{"formula": "AlB2-type yttrium disilicide", "xc": "r²SCAN", "conventional cell volume (3 atoms) [Å³]": 57.27}